Calculated properties

r2SCAN+rVV10 run on SnIn2CdP4 (I-4), temperature: 300 finished: lattice thermal conductivity along c at 300 K by the Boltzmann equation in r2SCAN = 24.21 W/(m K)